{"formula": "Heusler YbPd2Sn", "xc": "r²SCAN", "density of states at the Fermi level [per eV per atom]": 1.55}
{"formula": "Y6CoBiSb", "sg": "P-6, #174", "case": "+3% equibiaxial strain in (10-10), other strain components zero", "xc": "r²SCAN", "E_strain [meV atom⁻¹]": 19.21, "mean biaxial stress (tension positive) [GPa]": 3.509}
{"formula": "body-centered tetragonal In (110)/orthorhombic VB (010) junction", "xc": "r2SCAN+rVV10", "work of separation [J/m²]": 3.04, "closest atomic contact across the interface [Å]": 2.66, "Φ(film) − Φ(substrate) [eV]": 0.130}
{"formula": "K4HClBr2", "sg": "P2/m, #10", "case": "+2.25% equibiaxial strain in (001), other strain components zero", "xc": "r²SCAN", "remark": "without LO-TO splitting", "highest phonon wavenumber at q = 0 (without LO–TO splitting) [cm^-1]": 457}
{"formula": "TaMnRuRh", "sg": "F-43m", "xc": "r²SCAN", "fractional change in magnetic moment per fractional change in volume": 0.31, "bulk modulus −V(∂P/∂V) [GPa]": 231}
{"formula": "Nb4Ir5Al", "sg": "P4/mmm, #123", "xc": "r²SCAN", "optical reflectivity R at 450 nm [%]": 57, "optical reflectivity R at 550 nm [%]": 56, "optical reflectivity R at 633 nm [%]": 51, "optical reflectivity R at 650 nm [%]": 50}
{"formula": "LaIrAl2", "sg": "R-3m, #166", "xc": "r²SCAN", "hyperbolic window width [eV]": 0.00, "mean imaginary part of the interband dielectric function from 800 to 2500 nm": 21}
{"formula": "Sc3CF3", "sg": "R-3, #148", "xc": "r2SCAN+rVV10", "minimum scandium–fluorine bond distance d_min [Å]": 2.17, "minimum scandium–carbon bond distance d_min [Å]": 2.25}
{"formula": "Mn3Fe2SiC", "sg": "Cmcm, #63", "xc": "r²SCAN", "number of electrons in occupied 2p states per C atom": 3.6, "band center ε_2p − E_F of occupied C states [eV]": -5.13}
{"formula": "Ca4PdSn8", "sg": "Pmm2", "xc": "r²SCAN", "mean atomic volume [Å³/atom]": 26.9}
{"formula": "Cd2Sn2Sb3N", "sg": "C2, #5", "xc": "r²SCAN", "formation enthalpy [eV per atom]": 0.07}
{"formula": "CaCeGeO5", "sg": "C2/c, #15", "xc": "r²SCAN", "hole eff. mass (4° from c) [mₑ]": 0.95, "hole eff. mass (b direction) [mₑ]": 13, "hole mass 4° off the bc-plane normal [mₑ]": 19}
{"formula": "Y2Sn", "sg": "Pnma, #62", "xc": "r²SCAN", "mean Bader basin volume V_Bader of Y [Å3]": 21.2, "mean Bader basin volume V_Bader of Sn [Å3]": 42.5}
{"formula": "CdCl2-type NiI2", "xc": "r2SCAN+U+rVV10", "net magnetization [μB/atom]": 0.00}
{"formula": "fcc Al (111)/delafossite PtCoO2 (0001) junction", "xc": "r2SCAN+rVV10", "work of separation [J/m²]": 7.05, "closest atomic contact across the interface [Å]": 2.50, "Φ(film) − Φ(substrate) [eV]": -1.17}
{"formula": "In2Sn2S5", "sg": "C2/m, #12", "xc": "r2SCAN+rVV10", "shear modulus G [GPa]": 18.7, "elastic modulus (E) [GPa]": 47.9, "Poisson ratio (ν)": 0.28, "crystallographic density D_x [g/cm^3]": 4.62, "bulk modulus −V(∂P/∂V) [GPa]": 31.1, "universal anisotropy factor A_U": 1.2}